Simulation summary

[r²SCAN+rVV10] amorphous ZrO2/La2O3-doped SiO2 (12.3 mol% ZrO2 and 2.6 mol% La2O3) (remark: a learned potential made the glass; this method failed its lab check; its conductivities tend to be low): κ_AF at 100 K = 0.424 W/(m K), κ_AF at 150 K = 0.567 W/(m K), κ_AF at 200 K = 0.665 W/(m K), κ_AF at 250 K = 0.736 W/(m K), κ_AF at 400 K = 0.867 W/(m K), κ_AF at 500 K = 0.916 W/(m K)
[r²SCAN+rVV10] amorphous Ga11Ge31Se58 (remark: a learned potential made the glass; this method failed its lab check; its conductivities tend to be low): κ_AF at 100 K = 0.170 W/(m K), κ_AF at 150 K = 0.184 W/(m K), κ_AF at 200 K = 0.189 W/(m K), κ_AF at 250 K = 0.192 W/(m K), κ_AF at 400 K = 0.196 W/(m K), κ_AF at 500 K = 0.197 W/(m K)
[r²SCAN+rVV10] amorphous Si0.68Ca0.32OxNy (N/(N+O) = 0.23) (remark: a learned potential made the glass; this method failed its lab check; its conductivities tend to be low): κ_AF at 600 K = 1.06 W/(m K)
[r²SCAN+rVV10] amorphous C0.5H0.31Si0.19 (density 1.668 g/cm³) (remark: a learned potential made the glass; this method failed its lab check; its conductivities tend to be low): κ_AF at 600 K = 0.659 W/(m K)
[r²SCAN+rVV10] amorphous As18S82 (remark: a learned potential made the glass; this method failed its lab check; its conductivities tend to be low): κ_AF at 100 K = 0.137 W/(m K), κ_AF at 150 K = 0.147 W/(m K), κ_AF at 200 K = 0.151 W/(m K), κ_AF at 250 K = 0.154 W/(m K), κ_AF at 400 K = 0.157 W/(m K), κ_AF at 500 K = 0.158 W/(m K)
[r²SCAN+rVV10] amorphous Al2O3-La2O3-Nb2O5 (29 mol% La2O3 and 16 mol% Nb2O5, balance Al2O3) (remark: a learned potential made the glass; this method failed its lab check; its conductivities tend to be low): κ_AF at 600 K = 1.03 W/(m K)
[r²SCAN+rVV10] amorphous Zr0.95Sr0.05O1.95 (remark: a learned potential made the glass; this method failed its lab check; its conductivities tend to be low): κ_AF at 600 K = 1.20 W/(m K)
[r²SCAN+rVV10] amorphous Hf0.85Si0.15OxNy (N/(N+O) = 0.22) (remark: a learned potential made the glass; this method failed its lab check; its conductivities tend to be low): κ_AF at 600 K = 0.910 W/(m K)
[r²SCAN+rVV10] amorphous Sb13In6Se81 (remark: a learned potential made the glass; this method failed its lab check; its conductivities tend to be low): κ_AF at 100 K = 0.129 W/(m K), κ_AF at 150 K = 0.135 W/(m K), κ_AF at 200 K = 0.138 W/(m K), κ_AF at 250 K = 0.139 W/(m K), κ_AF at 400 K = 0.140 W/(m K), κ_AF at 500 K = 0.141 W/(m K)
[r²SCAN+rVV10] amorphous Si0.86Sr0.08Al0.06O1.89 (remark: a learned potential made the glass; the cells have voids; this method failed its lab check; its conductivities tend to be low): κ_AF at 600 K = 1.10 W/(m K)
[r²SCAN+rVV10] amorphous C64Si36 at 2.861 g/cm³ (remark: a learned potential made the glass; this method failed its lab check; its conductivities tend to be low): κ_AF at 600 K = 1.57 W/(m K)
[r²SCAN+rVV10] amorphous ZrO2-Ta2O5-Al2O3 (17.2 mol% Ta2O5 and 10.2 mol% Al2O3, balance ZrO2) (remark: a learned potential made the glass; this method failed its lab check; its conductivities tend to be low): κ_AF at 600 K = 1.10 W/(m K)
[r²SCAN+rVV10] amorphous TiO2-Nb2O5-La2O3 (21.3 mol% Nb2O5 and 12 mol% La2O3, balance TiO2) (remark: a learned potential made the glass; this method failed its lab check; its conductivities tend to be low): κ_AF at 600 K = 1.05 W/(m K)
[r²SCAN+rVV10] amorphous SiO2-Ta2O5-HfO2 (34.9 mol% HfO2 and 20.5 mol% Ta2O5, balance SiO2) (remark: a learned potential made the glass; this method failed its lab check; its conductivities tend to be low): κ_AF at 100 K = 0.311 W/(m K), κ_AF at 150 K = 0.409 W/(m K), κ_AF at 200 K = 0.479 W/(m K), κ_AF at 250 K = 0.533 W/(m K), κ_AF at 400 K = 0.632 W/(m K), κ_AF at 500 K = 0.668 W/(m K)
[r²SCAN+rVV10] amorphous As28Se36Si36 (remark: a learned potential made the glass; this method failed its lab check; its conductivities tend to be low): κ_AF at 600 K = 0.191 W/(m K)
[r²SCAN+rVV10] amorphous Zr0.63Hf0.37O2 (remark: a learned potential made the glass; this method failed its lab check; its conductivities tend to be low): κ_AF at 600 K = 1.12 W/(m K)
[r²SCAN+rVV10] amorphous C0.91H0.09 (density 2.375 g/cm³) (remark: a learned potential made the glass; this method failed its lab check; its conductivities tend to be low): κ_AF at 100 K = 0.419 W/(m K), κ_AF at 150 K = 0.768 W/(m K), κ_AF at 200 K = 1.12 W/(m K), κ_AF at 250 K = 1.44 W/(m K), κ_AF at 400 K = 2.13 W/(m K), κ_AF at 500 K = 2.40 W/(m K)
[r²SCAN+rVV10] amorphous Nb35La34Zr31 oxide (remark: a learned potential made the glass; this method failed its lab check; its conductivities tend to be low): κ_AF at 600 K = 0.914 W/(m K)
[r²SCAN+rVV10] amorphous Ta0.95Ge0.05O2.475 (remark: a learned potential made the glass; this method failed its lab check; its conductivities tend to be low): κ_AF at 600 K = 0.760 W/(m K)
[r²SCAN+rVV10] amorphous As22Se62Si16 (remark: a learned potential made the glass; this method failed its lab check; its conductivities tend to be low): κ_AF at 600 K = 0.143 W/(m K)
[r²SCAN+rVV10] amorphous Ge0.61Ti0.39O2 (remark: a learned potential made the glass; this method failed its lab check; its conductivities tend to be low): κ_AF at 600 K = 0.861 W/(m K)